Calculated properties

| Crystal | Symmetry | Functional | Remark | Result |
|---|---|---|---|---|
| ErAl3C3 | P63/mmc | r²SCAN | 4f moments left out | total moment μ_tot 0.00 μB per formula unit |
| YGa2 | P6/mmm | PBEsol | - | total spin moment 0.00 μB/formula unit |
| Zn2P2Se3S3 | R-3 | r²SCAN+rVV10 | - | total spin moment 0.00 μB per formula unit |
| In6W2TeO18 | P321 | r²SCAN | - | magnetic moment 0.00 μB per formula unit |
| KH4ClF4 | C2 | r²SCAN+rVV10 | - | total spin moment per formula unit 0.00 μB |
| Ti3SiC2 | P63/mmc | r²SCAN+rVV10 | - | total spin moment per formula unit 0.00 μB |
| PbTc2O6 | P4/mmm | r²SCAN | - | total magnetic moment per formula unit 0.00 μB |
| CsTl2SbF6 | P-1 | r²SCAN+rVV10 | - | net moment per formula unit 0.00 μB |
| Mg8Hg7Zn16SnS32 | P-42m | r²SCANh | - | total spin moment 0.00 μB/formula unit |
| H4POCl | Cm | r²SCAN+D4 | - | total spin moment per formula unit 0.00 μB |
| MnCoAl | I4mm | HSE06 | - | net magnetic moment 5.22 μB/formula unit |
| CeHg2In3Br6 | C2/m | r²SCAN+U | - | total spin moment 1.00 μB/formula unit |
| SnSi2S6 | C2/c | r²SCAN+rVV10 | - | magnetic moment per formula unit 0.00 μB |
| CoNi6Al | P4/mmm | r²SCAN | - | magnetic moment per formula unit 5.31 μB |
| Mg6MnO8 | Fm-3m | PBEsol | other calculations of this phase find no net moment | net moment per formula unit 3.0 μB |
| Co8As | I4/mmm | r²SCAN | - | total spin moment 14.12 μB per formula unit |
| CrGaSe3 | P21/m | rVV10 | other calculations of this phase find no net moment | total spin moment per formula unit 3.0 μB |
| LiCo3O6 | C2/m | r²SCAN+U | - | magnetic moment 0.00 μB/formula unit |
| Mn3Si3O10 | C2/c | r²SCAN+U | - | magnetic moment 0.00 μB per formula unit |
| ZrO(SO4) | C2/c | r²SCAN+D4 | - | magnetic moment 0.00 μB/formula unit |
| inverse Heusler Fe2CoGe | - | r²SCAN | - | total spin moment per formula unit 5.9 μB |
| Al2SbAs | Pmc21 | r²SCAN+rVV10 | - | total moment μ_tot 0.00 μB per formula unit |
| CuHgZnAlTe4 | I-4 | r²SCAN+rVV10 | - | total magnetic moment per formula unit 0.00 μ_B |
| HfVTi3S10 | P3m1 | LDA | another spin order may be lower | net magnetic moment 0.98 μB/formula unit |
| Pt5InTe2 | I4/mmm | r²SCAN | - | net magnetic moment 0.00 μB per formula unit |
| Cu2HgSiTe3S | Cm | r²SCAN+rVV10 | - | magnetic moment per formula unit 0.00 μB |
| Ti2CoPd | P4/mmm | LDA | - | net moment per formula unit 0.00 μB |
| FeCoSi | Pnma | r²SCAN | - | total magnetic moment per formula unit 3.0 μ_B |
| Rb4Pu3HfSe8 | R-3m | r²SCAN+rVV10 | - | magnetic moment per formula unit 16.0 μB |
| MoSnO2 | C2/m | r²SCAN+rVV10 | - | total spin moment per formula unit 0.00 μB |
| Co2NiCu | Pmm2 | PW91 | another spin order may be lower | net magnetic moment 3.82 μB/formula unit |
| VRe2B | Cmcm | r²SCAN | - | magnetic moment per formula unit 0.00 μB |